Calculated properties

[DFT (r2SCAN)] neodymium ditelluride (#129): unit-cell volume (6 atoms) = 186.7 Å³
[DFT-PBE] Ni2Ru3 (#123): unit-cell volume = 127.1 Å³, number of formula units Z = 2